Calculated properties

Within PBEsol, Pb<sub>Bi</sub> in Bi<sub>2</sub>OS<sub>2</sub> (Ibam, #72) (1/12 substitution) is found to have an a of 6.870 Å, a unit cell dimension b of 10.91 Å, a c-axis length of 5.658 Å, a mean dopant-site bond length (CN = 2) of 2.469 Å and a lattice volume change on a per-atom basis of -0.126 %.
The (Mg<sub>In</sub>–Ti<sub>In</sub>) defect complex in bixbyite indium sesquioxide (Ia-3, #206) was studied in HSE06 (remark: the host may rearrange around Mg_In–Ti_In(+2)), where its spin magnetic moment in the +2 charge state equals 2 μB.
Fr<sub>4</sub>ReN<sub>3</sub> (francium rhenium nitride) (C2/c, #15) was studied in r²SCAN+rVV10, where its formation enthalpy equals -0.32 eV/atom.
Ti2AsTe2 (R-3m) was studied in r²SCAN+rVV10, where its shear modulus G equals 28 GPa and its elastic modulus equals 69 GPa.
Sr<sub>3</sub>(BO<sub>3</sub>)P (P6<sub>3</sub>/mmc, #194) was studied in r2SCAN, where its bulk modulus equals 61 GPa.
A (001) slab of intermetallic TaW<sub>2</sub>Al (P4/nmm, #129) was studied in the study of adsorption in HSE06+D4 (starting from r²SCAN's structures), where its H* adsorption energy ΔE<sub>ads</sub> (hybrid DFT, HSE06+D4) equals -0.33 eV.
Within r2SCAN, intermetallic MgFe<sub>2</sub>Pd<sub>9</sub> (P4/mmm, #123) is found to have a magnetization M of 0.76 μB/atom.
S on B's site in BaBiBS4 (C2/m) was studied in r²SCAN with HSE06 band edges, where its ZPL (e⁻ capture at q = 0) equals 1.83 eV, its relaxation energy for electron capture in charge state 0 equals 1.08 eV, its mean phonon energy of the q → q − 1 electron-capture transition with q = 0 equals 23 meV, its lower bound on the HR factor for electron capture at charge 0 equals 47.1, its classical activation energy for non-radiative electron capture by a centre of charge 0 equals 0.13 eV and its vertical emission energy for radiative electron capture by the 0 state equals 0.75 eV.
TiCo5 (F-43m) (+1.5% biaxial strain in the (001) plane) was studied in PBEsol (remark: doubtful), where its cell volume per atom equals 11.5 Å3/atom.
NHS<sub>2</sub>O<sub>4</sub>F<sub>2</sub> (P2<sub>1</sub>, #4) was studied in r²SCAN+rVV10, where its V<sub>zz</sub> at the N nucleus equals -11.4 ×10²¹ V/m², its nitrogen electric field gradient (EFG) asymmetry parameter equals 0.43, its size of the N NMR quadrupolar coupling C<sub>Q</sub> equals 5.63 MHz, its maximum nitrogen nuclear quadrupole resonance (NQR) frequency equals 4.83 MHz, its V<sub>zz</sub> at the H nucleus equals 3.00 ×10²¹ V/m² and its hydrogen electric field gradient (EFG) asymmetry parameter equals 0.23.
Within r2SCAN, MgCdPb<sub>2</sub>P<sub>4</sub> (magnesium cadmium lead phosphide) (I-4, #82) is found to have a cell volume per atom of 26.8 Å3/atom.
zinc rhodium oxide spinel (T/K = 600) was studied in r2SCAN, where its frequency at 50% cumulative lattice thermal conductivity for 100 nm grains equals 105 cm^-1 and its frequency at 90% cumulative lattice thermal conductivity for 100 nm grains equals 247 cm^-1.
Within r2SCAN, FeB-type zirconium monosilicide is found to have a rate of change of the top mode's frequency with pressure of 5.1 cm-1/GPa, a Grüneisen parameter of the highest-frequency mode of 1.91, a minimum mode Grüneisen parameter γ<sub>min</sub> (ω ≥ 50 cm-1) of 1.0 and a volumetric elastic modulus of 148 GPa.
intermetallic PtCuAl<sub>3</sub> (P2<sub>1</sub>/m, #11) was studied in r2SCAN, where its real relative permittivity (n² − k²) at 633 nm equals -5.4 and its imaginary dielectric function ε<sub>2</sub>(633 nm) equals 14.
FrEuCl<sub>3</sub> (francium europium chloride) (P4/mbm, #127) was studied in r²SCAN+rVV10, where its magnetization M equals 1.40 μB/atom.
Within r2SCAN, intermetallic CuAgZn (P4/nmm, #129) is found to have a daylight transmittance of a 10 nm film of 54 %, a spectral extent of optical hyperbolicity of 0.00 eV and an average interband ε₂ between 800 and 2500 nm of 20.
Li<sub>2</sub>InGaSSe<sub>3</sub> (P1, #1) was studied in LDA, where its average electron effective mass equals 0.23 m_e.
intermetallic MgZr<sub>2</sub>Pt (P4mm, #99) was studied in r2SCAN, where its number of electrons in occupied 4d states per Zr atom equals 3.1, its E<sub>F</sub>-referenced center of mass of the occupied Zr 4d partial DOS equals -1.76 eV, its number of electrons in occupied 5d states per Pt atom equals 9.1 and its E<sub>F</sub>-referenced center of mass of the occupied Pt 5d partial DOS equals -3.84 eV.
Electron transport in Mg<sub>2</sub>CdTeSe<sub>2</sub> (Cmc2<sub>1</sub>, #36) was studied in HSE06 with spin–orbit coupling, where its S (300 K, doping 1e+18 cm⁻³) equals -276 μV K⁻¹, its S (300 K, doping 1e+19 cm⁻³) equals -108 μV K⁻¹ and its S (300 K, doping 1e+20 cm⁻³) equals -28 μV K⁻¹.
Ca2MgWN4 (Pmn21) was studied in r2SCAN, where its cell volume per atom equals 15.4 Å3/atom.
A (010) slab of LiTa<sub>3</sub>O<sub>8</sub> (lithium tantalum oxide) (C2/c, #15) (outermost layer 2 O, subsurface 2 O and 2 Ta) was studied in r2SCAN, where its occupied surface-state energy referenced to the valence band top equals 0.39 eV and its direction-averaged surface stress (tensile positive) equals -1.6 N/m.
C10H10I2N2Pd (C2/m) was studied in r²SCAN+rVV10, where its a equals 7.579 Å, its unit cell dimension b equals 15.22 Å, its c-axis length equals 5.521 Å, its crystal density equals 2.710 g/cm3, its mean nearest-neighbour (NN) spacing equals 1.267 Å and its conventional-cell β equals 93.82 degrees.
SrHfV2O8 (P-3m1) was studied in PET-MAD-S 1.6 (machine-learned potential), where its lowest ω<sub>opt</sub>(Γ) (< 0 if imaginary) equals -50.16 cm^-1.
Holes in AsTeSe3 (P21/m) was studied in r²SCAN with spin–orbit coupling (remark: The undoped crystal's own electrons and holes change the coefficient by 10 μV/K or more up to 10²¹ per cm³ at 300 K, up to 10²¹ at 600 K and up to 10²¹ at 900 K, and the second set's often at heavier doping and lower temperature too. Those values, of which some even have their sign reversed, hang on the overlap, and on giving electrons and holes the same relaxation time. r2SCAN can close a real gap. HSE06 gives these bands no gap), where its (S²σ/τ)_max at T = 300 K equals 0.014 ×10¹⁰ W/(m K² s), its (S²σ/τ)_max at T = 600 K equals 0.015 ×10¹⁰ W/(m K² s) and its (S²σ/τ)_max at T = 900 K equals 0.027 ×10¹⁰ W/(m K² s).